Computed values

Cu5Ge2 (space group Cmcm), interstitial He by DFT (r2SCAN) (remark: with one Cu atom pushed out of its site, with the framework broken) -> binding energy of a single interstitial He atom -1.86 eV